Simulation summary

Mn3Fe(PO4)4 (Pm)
functional: r²SCAN+U
unit cell volume (24 atoms): 275.3 Å³